DFT results

## Pd4GeSi [No. 123]
SCAN results
cell volume V: 93.74 Å³
number of atoms in the cell: 6

## Ti3Ta2MoB4 [No. 38]
r2SCAN results
cell volume V: 235.8 Å³
number of atoms in the cell: 20

## TiNbMoGa [No. 35]
PBEsol results
remark: doubtful: it relaxed to a cell whose proportions differ from the given one's by over 8%
unit-cell volume (Z = 2): 126.1 Å³

## Y3Ni8B6 [No. 69]
PBE results
cell volume V: 760.2 Å³
number of atoms in the cell: 68

## TiMo3 [R-3m]
MACE-MPA-0 (machine-learned potential) results
cell volume (hexagonal axes, Z = 3): 190.4 Å³
volume per atom: 15.87 Å³

## CoPtBe2 [No. 225]
r2SCAN results
volume of the conventional unit cell (16 atoms): 161.0 Å³
volume per atom: 10.06 Å³

## Pb2HgF6 [P-62m]
r2SCAN+rVV10 results
cell volume (9 atoms): 127.7 Å³
volume per atom: 14.19 Å³

## YPtGe [No. 216]
r2SCAN results
volume of the conventional unit cell: 264.2 Å³
number of atoms in the cell: 12

## zinc metavanadate [No. 5]
PBEsol results
remark: doubtful: the cell's symmetry or starting geometry may have kept it from a lower structure
volume of the conventional unit cell: 236.4 Å³
number of formula units Z: 2

## L12 Fe3Ga
PBEsol results
volume of the conventional unit cell (4 atoms): 46.57 Å³
volume per atom: 11.64 Å³

## Zn4Be3Si3O12 [No. 218]
r2SCAN results
conventional cell volume (44 atoms): 483.1 Å³

## Mn6GaBi [No. 187]
PBE results
cell volume: 108.8 Å³
number of atoms in the cell: 8

## Ca7Cu8NiO16 [No. 38]
r2SCAN+U results
volume of the unit cell (64 atoms): 747.5 Å³

## Mg3Pd4Zn2 [No. 164]
BEEF-vdW results
conventional cell volume (Z = 1): 144.9 Å³

## nickel
PBEsol results
volume of the unit cell: 41.52 Å³
number of atoms in the cell: 4

## hexagonal Cs2NaGaF6
r2SCAN+rVV10 results
unit-cell volume (hexagonal axes): 987.6 Å³
number of atoms in the cell: 60

## BaZnOTe [No. 63]
r2SCAN+rVV10 results
unit cell volume: 370.2 Å³
number of atoms in the cell: 16

## ScZrTc4 [No. 216]
r2SCAN results
unit cell volume (24 atoms): 405.1 Å³

## YPdAlO4 [No. 107]
MACE-MPA-0 (machine-learned potential) results
volume of the conventional unit cell (Z = 2): 199.0 Å³

## Ir2Si [Fm-3m]
PBEsol results
cell volume V: 175.1 Å³
number of atoms in the cell: 12

## Rh11PdIn20Ga4Te4 [Amm2]
r2SCAN results
cell volume (Z = 2): 1626 Å³

## cubic cadmium(II) sulfide [No. 216]
OFR2 results
unit-cell volume: 198.8 Å³
number of atoms in the cell: 8

## LiTl [No. 227]
rVV10 results
volume of the unit cell (Z = 8): 375.0 Å³

## La3Cd2Sn2 [No. 71]
r2SCAN results
volume of the conventional unit cell: 436.1 Å³
number of atoms in the cell: 14